{"formula": "monoclinic HfO₂", "sg": "P2₁/c, monoclinic", "case": "Ba-S pair (Ba_Hf–S_O)", "xc": "HSE06", "net spin moment at charge +2 [μ_B]": 0, "net spin moment at charge 0 [μ_B]": 0, "net spin moment at charge -2 [μ_B]": 0}
{"formula": "A-La₂O₃", "case": "Ge-vacancy pair (Ge_La–v_La)", "xc": "HSE06", "remark": "the host may rearrange around Ge_La–v_La(0); Ge_La–v_La can rearrange into a lower defect", "net spin moment at charge 0 [μ_B]": 0}
{"formula": "InGaZnO₄", "sg": "P2/m, monoclinic", "case": "vacancy-H pair (v_Zn–Hᵢ), chemically ordered alloy", "xc": "HSE06", "remark": "the host may rearrange around v_Zn–H_i(+2); a lower state of v_Zn–H_i(+2) may be missing", "net spin moment at charge +2 [μ_B]": 1}
{"formula": "θ-Al₂O₃", "case": "aluminum–oxygen divacancy (v_Al–v_O)", "xc": "HSE06", "net spin moment at charge +1 [μ_B]": 2, "net spin moment at charge 0 [μ_B]": 1, "net spin moment at charge -1 [μ_B]": 0, "net spin moment at charge -2 [μ_B]": 1, "net spin moment at charge -3 [μ_B]": 0}
{"formula": "Ge-I", "case": "Si-Sn pair (Si_Ge–Sn_Ge)", "xc": "HSE06", "net spin moment at charge 0 [μ_B]": 0}
{"formula": "m-ZrO₂", "case": "Cl-Ge pair (Cl_O–Ge_Zr)", "xc": "HSE06", "remark": "Cl_O–Ge_Zr(+5) may not be converged; the host may rearrange around Cl_O–Ge_Zr(+5)", "net spin moment at charge +5 [μ_B]": 0}
{"formula": "alpha-quartz GeO₂", "case": "P-vacancy pair (P_Ge–v_O)", "xc": "HSE06", "net spin moment at charge +1 [μ_B]": 0, "net spin moment at charge -1 [μ_B]": 0}